Simulation summary

- CaZn(CO3)2 (R-3), (0001) surface, ending in half a plane of Zn over CO3: r2SCAN surface energy σ 0.7 J/m^2
- Ta₈Pt(001) surface (Fmmm), thickness t = 6.8 Å: HSE06 (remark: doubtful: it includes the strain energy of another functional's geometry) surface energy σ 3.1 J/m^2
- CaMg₃GeN₄(403̄) surface (Cm): r2SCAN (remark: may be polar) surface energy σ 1.6 J/m^2
- Mg5STe4 (I-4m2), (100) surface, 6.7 Å film: HSE06 (remark: doubtful: the cells may differ in a second way, such as a distortion that only some of them made, so their differences needn't come from the stated change) surface energy σ 0.4 J/m^2
- Cu2CdSnTe3S (Cm), (010) surface: r2SCAN+rVV10 surface energy σ 0.6 J/m^2
- ZnInAsTe(103) surface (I2₁2₁2₁): r2SCAN+rVV10 surface energy σ 0.7 J/m^2
- YHf₂WRe₅(101) surface (C222₁): r2SCAN surface energy σ 2.9 J/m^2
- EuDyCuS₃(001) surface (Pnma): r2SCAN+rVV10 surface energy σ 1.0 J/m^2